Calculations on C3H12AlN (space group R3m, #160) (+3.6% biaxial (11-20) strain at constant perpendicular cell length) with HSE06+BSE yield a binding energy of the lowest Q = 0 exciton of 2.203 eV, an E_opt (first bright exciton) of 4.559 eV and a n(589 nm) with excitonic effects of 1.671.
With r2SCAN+rVV10, we obtain for CuAu2GeTe4 (space group I-4) a colour parameter L* of 59, a colour parameter a* of -1, a CIE b* of -10 and a CIELAB chroma C* of 10.
With r2SCAN, we obtain for ZrTi2Co (space group Cmcm) a rigidity modulus of 41 GPa and a Young's modulus E of 111 GPa.
With r2SCAN+U, we obtain for hexagonal dysprosium manganite (space group P6_3cm, #185) (remark: 4f levels left out) a computed VBM–CBM gap of 1.3 eV.
With r2SCAN+rVV10, we obtain for a self-trapped hole in bismuth telluride iodide (space group P2_1/m, #11) (remark: no self-trapped carrier was found) a stabilisation energy of the self-trapped state of 0.00 eV.
With r2SCAN+rVV10, we obtain for C16H15N3O (space group P-1, #2) a hole effective mass at 17° from the normal to the ab plane of 13 m0 and a hole eff. mass (16° from a) of 35 m0.
With PBEsol, we obtain for Co2 Ga1 Ta1 (space group I4/mmm, #139) a near-Fermi-level density of states (DOS, window half-width ≈ 0.4 eV) of 0.538 states/eV per atom, a degree of spin polarisation around EF of -5.86 % and a maximum local spin moment of 0.988 μB.
With r2SCAN, we obtain for Au1 Ba1 S3 Y1 (space group Cmcm, #63) a ΔEf of -1.8 eV atom⁻¹.